First-principles data

Q: What does DFT-r2SCAN give for LaPtAs [P63/mmc]?
A: The occupation n_4s per As atom is 1.5, the mean energy of the filled arsenic 4s states measured from the Fermi level is -11.76 eV, the occupation n_4p per As atom is 3.7 and the mean energy of the filled arsenic 4p states measured from the Fermi level is -3.69 eV.

Task: estimate the DFT-r2SCAN result for Y3InGe [Fmm2].
Answer: occupation n_4d per Y atom 2.0, mean energy of the filled yttrium 4d states measured from the Fermi level -1.79 eV, occupation n_5s per In atom 1.1, mean energy of the filled indium 5s states measured from the Fermi level -5.84 eV, occupation n_5p per In atom 2.5 and mean energy of the filled indium 5p states measured from the Fermi level -1.78 eV